Simulation summary

crystal  space group  theory  remark  result
Lu6Y4Te15  C2/m  r2SCAN+D4  -  calculated density 6.51 g/cm3
rhombohedral Cd2 Hf1 O6 Sn1  R3, #146  DFT-HSE06  -  calculated density 8.177 g/cm3; nearest-neighbor distance averaged over all atoms 2.084 Å; unit-cell edge length a 5.523 Å; Sn–neighbour distance averaged over the 6 closest atoms 2.066 Å; Hf–neighbour distance averaged over the 6 closest atoms 2.092 Å
monoclinic Ca1 Co1 La1 O6 Ru1  P2_1, #4  r2SCAN+U  -  calculated density 6.03 g/cm3; decomposition energy (negative if stable) -30 meV/atom
orthorhombic Ag1 Sb1 Te1  Pnma, #62  r2SCAN+rVV10  -  calculated density 6.06 g/cm3; decomposition energy (negative if stable) 64 meV/atom; cohesive energy of the solid 2.84 eV per atom; density of states at the Fermi level 0.08 per eV per atom
a-Ge–As–Te (34 at.% Ge, 28 at.% As and 38 at.% Te)  -  r2SCAN+rVV10  a learned potential made the glass  mass density (ρ) 5.25 g/cm3
TbCrO3  Pnma  DFT-r2SCAN  -  calculated density 7.83 g/cm3; decomposition energy (negative if stable) -72 meV/atom
a-In-Zn-O (cation ratio In:Zn = 67:33)  -  r2SCAN+rVV10  a learned potential made the glass  mass density (ρ) 6.498 g/cm3; Young's modulus 99.825 GPa; mean coordination of the cations 5.067; bond length (mean) 2.112 Å; energy of formation ΔEf -1.698 eV per atom
monoclinic ordered In0.8Al0.2N  Cm, #8  DFT-r2SCAN  -  calculated density 6.41 g/cm3; decomposition energy (negative if stable) 34 meV/atom; cohesive energy of the solid 4.08 eV per atom
trigonal Co1 Ni2 Ti3  P-3m1, #164  DFT-r2SCAN  -  calculated density 6.59 g/cm3
cubic ordered AlSb0.25As0.75  P-43m, #215  r2SCAN+rVV10  -  calculated density 3.89 g/cm3; decomposition energy (negative if stable) 30 meV/atom; cohesive energy of the solid 3.85 eV per atom
a-PbGaTeOx (Pb:Ga:Te = 46:40:14)  -  r2SCAN+rVV10  a learned potential made the glass  mass density (ρ) 6.80 g/cm3
a-GeSiSe (atomic ratio Ge:Si:Se = 30:30:40)  -  r2SCAN+rVV10  a learned potential made the glass  mass density (ρ) 3.977 g/cm3; Young's modulus 39.873 GPa; average CN 3.193; bond length (mean) 2.393 Å; energy of formation ΔEf -0.101 eV per atom
monoclinic Cd1 Cs1 Li1 Se2  P2/c, #13  DFT-HSE06  -  calculated density 4.657 g/cm3; nearest-neighbor distance averaged over all atoms 2.886 Å
monoclinic Ba2 Pt8 Rb1  Cm, #8  DFT-r2SCAN  -  calculated density 11.67 g/cm3; decomposition energy (negative if stable) 24 meV/atom; cohesive energy of the solid 5.14 eV per atom; density of states at the Fermi level 0.37 per eV per atom
ZrNb3Os  R3m  DFT-r2SCAN  -  calculated density 10.57 g/cm3; nearest-neighbor distance averaged over all atoms 2.782 Å; unit-cell edge length a 4.633 Å; unit-cell parameter c 14.20 Å; mean distance between the osmium site and the 8 closest atoms 2.815 Å
orthorhombic Fe4 Ge2 Y1  Pnnm, #58  DFT-r2SCAN  -  calculated density 7.20 g/cm3; decomposition energy (negative if stable) 42 meV/atom; cohesive energy of the solid 4.66 eV per atom; density of states at the Fermi level 0.47 per eV per atom